Computed values

Task: estimate the PBEsol result for V2Ga (space group I4/mmm) (remark: doubtful).
Answer: Drude plasma energy ħω_p along the c axis 2.042 eV and ρ0 × λ (∥ c) 37.63 10⁻¹⁶ Ω m²

Task: estimate the PBEsol result for BaPd2Si (space group R-3m) (on the lattice of BaPd2Ga) (remark: doubtful).
Answer: Drude plasma energy ħω_p along the c axis 1.808 eV